With r2SCAN+rVV10 with HSE06 band edges, we obtain for a CaFI/PdS2 van der Waals heterostructure (remark: this method failed a lab check: barrier for holes) a hole barrier from the lower sheet into the upper of 0.859 eV.
With r2SCAN+rVV10 with HSE06 band edges, we obtain for an YOI/WTeS van der Waals heterostructure (remark: this method failed a lab check: barrier for holes) a hole barrier from the lower sheet into the upper of 0.837 eV.
Calculations on a WS2/HfNCl van der Waals heterostructure with r2SCAN+rVV10 with HSE06 band edges (remark: this method failed a lab check: barrier for holes) yield a hole barrier from the lower sheet into the upper of -1.62 eV.
Calculations on an YOBr/Bi2Te2S van der Waals heterostructure with r2SCAN+rVV10 with HSE06 band edges (remark: this method failed a lab check: barrier for holes) yield a hole barrier from the lower sheet into the upper of 2.41 eV.